Calculated properties

With DFT (r2SCAN), we obtain for BaGe$_{6}$ (barium germanide) (#63) a calculated density of 5.89 g/cm³, an E$_{hull}$ (compound itself excluded from the hull) of 91 meV atom⁻¹, a cohesive energy per atom of 3.80 eV atom⁻¹ and a D(E$_{F}$) of 0.31 per eV per atom.
Calculations on MnFe$_{2}$GeO$_{6}$ (#148) with r²SCAN+U yield a calculated density of 5.39 g/cm³ and an E$_{hull}$ (compound itself excluded from the hull) of 28 meV atom⁻¹.
Calculations on Ca3Pb (Pm-3m) with r²SCAN+rVV10 yield a calculated density of 4.32 g/cm³, an E$_{hull}$ (compound itself excluded from the hull) of 47 meV atom⁻¹, a cohesive energy per atom of 2.93 eV atom⁻¹ and a D(E$_{F}$) of 0.08 per eV per atom.
With DFT (r2SCAN), we obtain for Sc$_{3}$Al$_{2}$N$_{4}$ (scandium aluminum nitride) (#166) a calculated density of 3.86 g/cm³, an E$_{hull}$ (compound itself excluded from the hull) of 144 meV atom⁻¹, a cohesive energy per atom of 5.96 eV atom⁻¹ and a D(E$_{F}$) of 0.15 per eV per atom.
Calculations on the Nb-Mo compound Nb$_{2}$Mo (#164) with DFT-PBEsol yield a calculated density of 9.368 g/cm³, a nearest-neighbor distance averaged over all atoms of 2.764 Å, a lattice parameter along the a axis of 4.511 Å, a lattice parameter c of 2.835 Å and a mean distance between the niobium site and the 8 closest atoms of 2.789 Å.
Calculations on ilmenite-type CoMnO$_{3}$ with DFT (r2SCAN) yield a calculated density of 5.68 g/cm³, an E$_{hull}$ (compound itself excluded from the hull) of -6 meV atom⁻¹ and a cohesive energy per atom of 5.03 eV atom⁻¹.
Calculations on Lu3Ru9Ge2B4 (P6/mmm) with DFT (r2SCAN) yield a calculated density of 10.62 g/cm³, an E$_{hull}$ (compound itself excluded from the hull) of 36 meV atom⁻¹, a cohesive energy per atom of 6.16 eV atom⁻¹ and a D(E$_{F}$) of 0.75 per eV per atom.
Calculations on NaAuTlAs (sodium gold thallium arsenide) (#40) (spin polarisation off) with r²SCAN+rVV10 yield a calculated density of 8.65 g/cm³, a cohesive energy per atom of 2.86 eV atom⁻¹ and a D(E$_{F}$) of 0.14 per eV per atom.
With DFT-PBEsol, we obtain for Rh2Pd2Be3Al (P4/mmm) a calculated density of 8.62 g/cm³ and a D(E$_{F}$) of 0.17 per eV per atom.
With DFT (r2SCAN), we obtain for Ca2SbI (Pnma) a calculated density of 3.99 g/cm³, an E$_{hull}$ (compound itself excluded from the hull) of 55 meV atom⁻¹ and a cohesive energy per atom of 3.43 eV atom⁻¹.
With DFT (r2SCAN), we obtain for MnBe (P63mc) a calculated density of 5.01 g/cm³, a cohesive energy per atom of 3.57 eV atom⁻¹ and a D(E$_{F}$) of 0.124 per eV per atom.
With r²SCAN+rVV10, we obtain for K$_{2}$CdTe$_{2}$ (potassium cadmium telluride) (#71) a calculated density of 4.15 g/cm³, an E$_{hull}$ (compound itself excluded from the hull) of 151 meV atom⁻¹ and a cohesive energy per atom of 2.51 eV atom⁻¹.